First-principles data

With AM05, we obtain for Ba₄SbICl₄ (Cm) (ε_[010] = +1%, uniaxial) a calculated bandgap energy of 1.73 eV.
With HSE06, we obtain for Co₂CaGe₂ (P4/nmm) a calculated bandgap energy of 0.00 eV.
With LC-ωPBE, we obtain for PdRbCsH₄ (Pmmm) a calculated bandgap energy of 7.81 eV.
With evGW0, we obtain for VAgK₂S₄ (Fddd) (r2SCAN+rVV10 optimized structure) a calculated bandgap energy of 3.13 eV.